orthorhombic LaInPo2 [Amm2, #38] by r2SCAN+rVV10 shifted to the HSE06 gap → calculated onset above band gap 0.08 eV, onset of direct absorption at 10 per μm 1.07 eV, direct absorption at 589 nm 46 per μm, efficiency of an ideal solar cell 0.5 μm thick by direct absorption 7.4 %
monoclinic Na3SmSc2Te6 [C2/m, #12] by r2SCAN+rVV10 shifted to the HSE06 gap (remark: 4f levels left out) → calculated onset above band gap 0.74 eV, onset of direct absorption at 10 per μm 2.40 eV, direct absorption at 589 nm 0.00 per μm, efficiency of an ideal solar cell 0.5 μm thick by direct absorption 10.4 %
Cu2InAlTe4 [I-42m] by r2SCAN+rVV10 shifted to the HSE06 gap → calculated onset above band gap 0.05 eV, onset of direct absorption at 10 per μm 2.11 eV, direct absorption at 589 nm 9.8 per μm, efficiency of an ideal solar cell 0.5 μm thick by direct absorption 30.7 %
orthorhombic Li2SrCrN3 [Pbca, #61] by r2SCAN shifted to the HSE06 gap → calculated onset above band gap 0.12 eV, onset of direct absorption at 10 per μm 2.64 eV, direct absorption at 589 nm 0.00 per μm, efficiency of an ideal solar cell 0.5 μm thick by direct absorption 13.6 %
Rb3Sr2NpSe6 [C2/m] by r2SCAN+rVV10 shifted to the HSE06 gap → calculated onset above band gap 0.32 eV, onset of direct absorption at 10 per μm 1.94 eV, direct absorption at 589 nm 13 per μm, efficiency of an ideal solar cell 0.5 μm thick by direct absorption 24.5 %
orthorhombic Rb2Zn5P4 [Cmcm, #63] by r2SCAN shifted to the HSE06 gap → calculated onset above band gap 0.74 eV, onset of direct absorption at 10 per μm 2.61 eV, direct absorption at 589 nm 0.036 per μm, efficiency of an ideal solar cell 0.5 μm thick by direct absorption 11.1 %
monoclinic C10H10Br4Cl2CuN2 [C2/c, #15] by r2SCAN+rVV10 shifted to the HSE06 gap → calculated onset above band gap 0.02 eV, direct absorption at 589 nm 0.00 per μm, efficiency of an ideal solar cell 0.5 μm thick by direct absorption 10.6 %
Hg-1212 (Ba2CaCu2HgO6) by r2SCAN shifted to the HSE06 gap → calculated onset above band gap 0.91 eV, onset of direct absorption at 10 per μm 2.43 eV, direct absorption at 589 nm 0.00 per μm, efficiency of an ideal solar cell 0.5 μm thick by direct absorption 7.9 %